DFT results

Co2NiGa2 (space group Cmcm) by DFT (r2SCAN) → formation energy per atom -0.20 eV atom⁻¹
barium scandium plutonium oxide (Ba4ScPu3O12) (space group C2/m) by r2SCAN+U → formation energy per atom -3.37 eV atom⁻¹
Tl3LaCl6 (space group P21/c) by r2SCAN+rVV10 → formation energy per atom -1.83 eV atom⁻¹
LaPd2Au intermetallic (space group P4/mmm) by DFT (r2SCAN) → formation energy per atom -0.74 eV atom⁻¹